Simulation summary

According to r²SCAN+rVV10 with HSE06 band edges, antisite selenium on the thallium sublattice in Tl₂HfSe₃ (P2₁/m) (Wyckoff position 2e (0.06, 0.25, 0.16), at the chemical potential limit most favorable to the defect) has a formation energy at the VBM for charge state +1 of 0.67 eV and a formation energy at the VBM for charge state -1 of 0.89 eV.

According to r²SCAN with HSE06 band edges, a lithium-for-calcium substitution in Ca₅ZnO₆ (C2/m) (Wyckoff site 4g, x = 0, y = 0.34, z = 0, growth conditions minimizing the defect's E_form) has a formation energy at the VBM for charge state +1 of 1.08 eV, a formation energy at the VBM for charge state 0 of 1.19 eV and a formation energy at the VBM for charge state -1 of 2.15 eV.

At the r²SCAN with HSE06 band edges level, Cu on In's site in CuInZrSe3 (Cmcm) (in the growth that favours it most) shows a formation energy at the VBM for charge state 0 of 0.26 eV.

At the r²SCAN with HSE06 band edges level, a native fluorine interstitial in AcSF (P4/nmm) (at the allowed chemical potentials that minimize its formation energy) shows a formation energy at the VBM for charge state +1 of 0.51 eV and a formation energy at the VBM for charge state -1 of 3.58 eV.

According to r²SCAN with HSE06 band edges, F on O's site in Cs3Y(PO4)2 (P21) (site 2a at 0.43 0.32 0.99, in the growth that favours it most) has a formation energy at the VBM for charge state +1 of -2.60 eV and a formation energy at the VBM for charge state -1 of 5.68 eV.

At the r²SCAN with HSE06 band edges level, a magnesium-for-lithium substitution in LiTa₃O₈ (C2/c) (at the allowed chemical potentials that minimize its formation energy) (remark: further charges may be stable) shows a formation energy at the VBM for charge state +1 of -4.33 eV and a formation energy at the VBM for charge state 0 of 0.35 eV.

According to r²SCAN with HSE06 band edges, a silicon-for-aluminum substitution in T2-MgAl₂C₂ (at the allowed chemical potentials that minimize its formation energy) has a formation energy at the VBM for charge state +1 of -0.60 eV, a formation energy at the VBM for charge state 0 of 1.88 eV and a formation energy at the VBM for charge state -1 of 4.97 eV.

At the r²SCAN+rVV10 with HSE06 band edges level, a strontium-for-silver substitution in Ag₂Al₂TeSe₃ (C2) (at the allowed chemical potentials that minimize its formation energy) shows a formation energy at the VBM for charge state +1 of 0.33 eV, a formation energy at the VBM for charge state 0 of 2.49 eV and a formation energy at the VBM for charge state -1 of 5.38 eV.

According to r²SCAN+rVV10 with HSE06 band edges, a lanthanum-for-strontium substitution in Sr₂ZnSbP (P2₁/m) (Wyckoff position 2e (0.23, 0.25, 0.97), at the chemical potential limit most favorable to the defect) has a formation energy at the VBM for charge state +1 of 0.01 eV and a formation energy at the VBM for charge state 0 of 0.81 eV.

At the r²SCAN+rVV10 with HSE06 band edges level, Ba on Ag's site in BaAgSb (P63/mmc) (in the growth that favours it most) shows a formation energy at the VBM for charge state +1 of 1.81 eV.

At the r²SCAN with HSE06 band edges level, In on Cu's site in chalcopyrite CuInS2 (I-42d) (in the growth that favours it most) (remark: further charges may be stable) shows a formation energy at the VBM for charge state +2 of -0.71 eV, a formation energy at the VBM for charge state +1 of 0.43 eV and a formation energy at the VBM for charge state 0 of 1.61 eV.

According to r²SCAN with HSE06 band edges, a vacancy on the magnesium sublattice in B3 MgS (at the allowed chemical potentials that minimize its formation energy) has a formation energy at the VBM for charge state +3 of 0.74 eV, a formation energy at the VBM for charge state +2 of 0.92 eV, a formation energy at the VBM for charge state -1 of 4.35 eV and a formation energy at the VBM for charge state -2 of 7.01 eV.

At the r²SCAN with HSE06 band edges level, Tm on Ag's site in AgZn2InS4 (I-42m) (in the growth that favours it most) (remark: further charges may be stable) shows a formation energy at the VBM for charge state +2 of -0.39 eV and a formation energy at the VBM for charge state 0 of 3.50 eV.

At the r²SCAN with HSE06 band edges level, a nitrogen-for-oxygen substitution in zircon-type ScAsO₄ (I4₁/amd) (at the allowed chemical potentials that minimize its formation energy) (remark: further charges may be stable) shows a formation energy at the VBM for charge state +1 of 2.07 eV, a formation energy at the VBM for charge state 0 of 3.78 eV and a formation energy at the VBM for charge state -1 of 6.46 eV.

According to r²SCAN with HSE06 band edges, a chlorine-for-oxygen substitution in Na₂HgO₂ (I4/mmm) (at the allowed chemical potentials that minimize its formation energy) has a formation energy at the VBM for charge state +1 of 0.42 eV, a formation energy at the VBM for charge state 0 of 2.30 eV and a formation energy at the VBM for charge state -1 of 4.71 eV.

According to r²SCAN with HSE06 band edges, a tin-for-bismuth substitution in LuBiO₃ (Pnma) (at the allowed chemical potentials that minimize its formation energy) has a formation energy at the VBM for charge state 0 of 1.91 eV and a formation energy at the VBM for charge state -1 of 3.63 eV.